{"formula": "Ba1 Cu2 S4 Si1", "sg": "I222", "xc": "HSE06", "unit cell volume [Å³]": 360.8, "number of formula units Z": 2}
{"formula": "Ag1 Cl4 Ga1", "sg": "I-4", "xc": "vdW-DF", "remark": "doubtful: it relaxed to a cell whose proportions differ from the given one's by over 8%", "cell volume V [Å³]": 364.7, "number of formula units Z": 2, "volume per atom [Å³]": 30.39}
{"formula": "Fe3Co2", "sg": "R-3m", "xc": "r2SCAN", "volume of the conventional unit cell (hexagonal axes, Z = 6) [Å³]": 342.0}
{"formula": "Rh2 Ti3 Zn1", "sg": "P-3m1", "xc": "r2SCAN", "cell volume [Å³]": 90.72, "number of formula units Z": 1}
{"formula": "Ag1 Li1", "sg": "I41/amd", "xc": "LDA", "cell volume V (Z = 4) [Å³]": 118.5, "volume per atom [Å³]": 14.81}
{"formula": "Ni", "xc": "PBEsol", "cell volume V [Å³]": 41.53, "number of atoms in the cell": 4}
{"formula": "β-ZrSi", "sg": "Cmcm", "xc": "PET-OMat-S (machine-learned potential)", "volume of the conventional unit cell [Å³]": 141.6, "number of atoms in the cell": 8, "volume per atom [Å³]": 17.71}
{"formula": "Cd3Be2STe4", "sg": "Cm", "xc": "PBEsol", "volume of the unit cell (20 atoms) [Å³]": 535.6, "volume per atom [Å³]": 26.78}
{"formula": "SrSe", "sg": "R3m", "xc": "PBEsol", "cell volume V (hexagonal axes) [Å³]": 361.5, "number of atoms in the cell": 12}
{"formula": "Zn3CdSSe2Te", "sg": "Pm", "xc": "PBEsol", "conventional cell volume [Å³]": 193.8, "number of atoms in the cell": 8, "volume per atom [Å³]": 24.22}
{"formula": "C1 O2", "sg": "Pbcn", "xc": "CHGNet 0.3.0+D3(BJ) (machine-learned potential)", "unit cell volume (Z = 4) [Å³]": 190.6}
{"formula": "Al3 Ca3 Ni1 Si2", "sg": "P-62m", "xc": "r2SCAN", "cell volume [Å³]": 175.6, "number of atoms in the cell": 9}
{"formula": "Hf1 O6 Zr2", "sg": "Immm", "xc": "PET-MAD-S 1.6 (machine-learned potential)", "unit cell volume [Å³]": 195.7, "number of formula units Z": 2}
{"formula": "MnSeO5", "sg": "C2/c", "xc": "PBE+U", "volume of the conventional unit cell (28 atoms) [Å³]": 373.5}
{"formula": "HfTiAg", "sg": "P4/mmm", "xc": "MACE-MPA-0 (machine-learned potential)", "unit cell volume [Å³]": 113.9, "number of atoms in the cell": 6}
{"formula": "B1 Ca1 Ge2 Ru2", "sg": "P4/mmm", "xc": "PET-OMAD-S (machine-learned potential)", "unit cell volume [Å³]": 92.95, "number of formula units Z": 1}